Formula, Symmetry, Method, Density ρ [g/cc], E_coh [eV per atom]
Cs₂CaBr₆, "P2/m, no. 10", r2SCAN+rVV10, 3.62, 3.11